{"formula": "BSiGeP", "sg": "Cc, #9", "xc": "GGA-PBEsol", "cell volume [Å³]": 253.7, "number of atoms in the cell": 16}
{"formula": "PbAl2HfO6", "sg": "P4/mmm, #123", "xc": "PET-OMAD-S (machine-learned potential)", "volume of the conventional unit cell (Z = 1) [Å³]": 100.8}
{"formula": "Sr2MgO2(SO4)", "sg": "Cmme", "xc": "r²SCAN", "cell volume [Å³]": 519.6, "number of atoms in the cell": 40}
{"formula": "α-W", "xc": "AM05", "cell volume [Å³]": 31.44, "number of atoms in the cell": 2, "volume per atom [Å³]": 15.72}
{"formula": "tetragonal HfF4", "xc": "r²SCAN", "unit-cell volume (Z = 8) [Å³]": 475.2, "volume per atom [Å³]": 11.88}
{"formula": "LaBeSi2", "sg": "C2/m, #12", "xc": "r²SCAN", "conventional cell volume [Å³]": 307.0, "number of formula units Z": 4}
{"formula": "211 MAX phase V2AlC", "xc": "r²SCAN", "volume of the unit cell [Å³]": 94.56, "number of formula units Z": 2, "volume per atom [Å³]": 11.82}
{"formula": "HgBeTe2", "sg": "P42/m, #84", "xc": "r2SCAN+rVV10", "cell volume (8 atoms) [Å³]": 258.0, "volume per atom [Å³]": 32.25}
{"formula": "β-quartz GeO2", "xc": "MACE-MPA-0 (machine-learned potential)", "unit cell volume [Å³]": 150.9, "number of atoms in the cell": 9}
{"formula": "CsCl-type MgDy", "xc": "MACE-MPA-0 (machine-learned potential)", "conventional cell volume (2 atoms) [Å³]": 54.67}
{"formula": "Rh8Cu", "sg": "I4/mmm, #139", "xc": "SevenNet-l3i5 (machine-learned potential)", "conventional cell volume [Å³]": 252.4, "number of formula units Z": 2}
{"formula": "Sn2Zn2S2TeSe", "sg": "Pm, #6", "xc": "rVV10", "cell volume [Å³]": 215.8, "number of formula units Z": 1}
{"formula": "CuAg3", "sg": "C2/m, #12", "xc": "r²SCAN", "unit cell volume (Z = 4) [Å³]": 253.4}
{"formula": "Cr7Te8", "sg": "C2/m", "xc": "MACE-MPA-0 (machine-learned potential)", "unit cell volume [Å³]": 723.4, "number of formula units Z": 2}
{"formula": "LiSH", "sg": "Ama2, #40", "xc": "GGA-PBEsol", "cell volume [Å³]": 182.6, "number of atoms in the cell": 12}
{"formula": "Zr2PtPd", "sg": "Pmn21, #31", "xc": "N12", "cell volume V [Å³]": 149.2, "number of atoms in the cell": 8, "volume per atom [Å³]": 18.65}